Compound  Space group  Functional  Cell volume [Å³]  Number of formula units Z
HgMgZn2S2Se2  P1  PET-OMat-S+D3(BJ) (machine-learned potential)  372.1  2